Q: What does r2SCAN give for Ta3Al (Cmcm)?
A: The unit cell volume is 276.8 Å³ and the number of atoms in the cell is 16.

Task: estimate the PBE0 result for Ca16BiSi7O31F (Pm).
Answer: unit cell volume (56 atoms) 789.6 Å³

Task: estimate the PBE result for TiW4 (R-3m).
Answer: unit cell volume (hexagonal axes, Z = 3) 240.2 Å³

Q: What does HSE06 give for VRuCo2 (P4/mmm)?
A: The unit cell volume is 45.35 Å³, the number of formula units Z is 1 and the volume per atom is 11.34 Å³.

Task: estimate the EAM (force field) result for CoAg (Pm-3m).
Answer: unit cell volume (Z = 1) 28.40 Å³

Q: What does N12 give for CaZnSbH (R-3m)?
A: The unit cell volume (hexagonal axes) is 486.3 Å³ and the number of atoms in the cell is 24.

Task: estimate the rVV10 result for BSeCl (Amm2).
Answer: unit cell volume 144.2 Å³ and number of formula units Z 2

Task: estimate the r2SCAN result for PbSe2 (Pnnm).
Answer: unit cell volume (Z = 2) 192.0 Å³

Q: What does PBEsol give for AlZn (I41/amd)?
A: The unit cell volume is 122.6 Å³ and the number of formula units Z is 4.

Task: estimate the r2SCAN result for Cu3Ga4PS6 (R3).
Answer: unit cell volume (hexagonal axes, Z = 3) 791.3 Å³

Task: estimate the PBEsol result for AgInSe2O8 (C2/m).
Answer: unit cell volume 353.7 Å³, number of formula units Z 2 and volume per atom 14.74 Å³

Task: estimate the PBE result for Li2NiSn2 (I41/amd).
Answer: unit cell volume (Z = 4) 366.8 Å³

Task: estimate the PBEsol result for La4Y4Sc (I4/mmm).
Answer: unit cell volume 571.4 Å³, number of atoms in the cell 18 and volume per atom 31.74 Å³

Q: What does PBEsol give for YZrNi4Al2 (P-6m2)?
A: The unit cell volume (8 atoms) is 120.8 Å³ and the volume per atom is 15.10 Å³.

Q: What does r2SCAN give for Sr4Zr4O11 (Pm)?
A: The unit cell volume (19 atoms) is 278.5 Å³.

Q: What does HSE06 give for AuIrSe2 (R-3m)?
A: The unit cell volume (hexagonal axes) is 267.0 Å³, the number of formula units Z is 3 and the volume per atom is 22.25 Å³.

Task: estimate the PET-OMAD-S (machine-learned potential) result for K3TlBr4 (Pm-3m).
Answer: unit cell volume (Z = 1) 280.5 Å³

Q: What does PET-OMat-S (machine-learned potential) give for MgCdTe2 (Pmc21)?
A: The unit cell volume is 283.3 Å³, the number of formula units Z is 2 and the volume per atom is 35.41 Å³.

Q: What does PBEsol give for NbW3 (Pm-3n)?
A: The unit cell volume is 131.4 Å³, the number of atoms in the cell is 8 and the volume per atom is 16.43 Å³.

Q: What does PBEsol give for Y5ScGa2O2 (Amm2)?
A: The unit cell volume is 394.1 Å³, the number of formula units Z is 2 and the volume per atom is 19.70 Å³.

Task: estimate the MACE-MPA-0 (machine-learned potential) result for PbGe2Te3 (Immm).
Answer: unit cell volume 360.2 Å³ and number of atoms in the cell 12

Q: What does PBEsol give for In3Ga2P3As2 (Cm)?
A: The unit cell volume is 494.7 Å³ and the number of formula units Z is 2.

Q: What does vdW-DF-cx give for NdN (Fm-3m)?
A: The unit cell volume (8 atoms) is 134.2 Å³.

Q: What does PBEsol give for Sc2Ni3Pt (R-3m)?
A: The unit cell volume (hexagonal axes) is 254.3 Å³ and the number of atoms in the cell is 18.